DFT results

Ca4NiO5 in Immm by r²SCAN+U -> computed electronic band gap 1.20 eV
Mn₃FeAl₄ in P4/mmm by r²SCAN -> modulus of rigidity (G) 69 GPa, Young's modulus E 170 GPa
GeNi3Si2 in P4mm by GGA-PBEsol -> direction-averaged ωp 4.938 eV, intraband plasma frequency ωp (E ∥ ab) 5.081 eV, c-axis Drude plasma frequency 4.640 eV, bulk resistivity × MFP, directional mean 9.674 10⁻¹⁶ Ω m², (ρλ)_ab 8.953 10⁻¹⁶ Ω m², ρ × λ parallel to the c axis 11.53 10⁻¹⁶ Ω m²
AlAs(100) (F-43m) on TiO₂(100) (P4₂/mnm) by r²SCAN+rVV10 with HSE06 band edges -> VBO (film relative to the substrate) 2.79 eV, CBO (film relative to the substrate) 1.39 eV
KTaSe₂ in P6₃/mmc by optB88-vdW -> volume per atom 22.8 Å3/atom
YCu4Ge2 in Cmmm by r²SCAN -> width of the hyperbolic frequency range 0.00 eV, average imaginary part of the interband relative permittivity (800–2500 nm) 26
CsHgF₄ in C2/c by r²SCAN shifted to the HSE06 gap -> computed absorption onset relative to the band gap 0.02 eV, lowest photon energy with direct absorption coefficient α_dir ≥ 10 μm⁻¹ 2.36 eV, direct contribution to the absorption coefficient at 589 nm 0.00 per μm, theoretical maximum power conversion efficiency of a 0.5 μm thick solar cell from direct absorption 4.1 %
VRu₇ in Fm-3m, lattice fixed to that of VNi₇ by HSE06 (remark: doubtful) -> D(E) averaged from about 0.2 eV below to about 0.2 eV above EF 0.589 states/eV per atom